DFT results

[DFT-LDA] tetragonal PtCo₂W in I4̄m2: total magnetic moment = 1.19 μB per formula unit
[r2SCAN meta-GGA] C15 HfW2 in Fd-3m: total spin moment per formula unit = 0.00 μB
[r2SCAN meta-GGA] hexagonal Hf₃SiC₂ in P6₃/mmc: net moment = 0.00 μB/formula unit
[r2SCAN meta-GGA] tetragonal GaCuPt₄Ge in P4/mmm: net magnetic moment = 0.00 μB/formula unit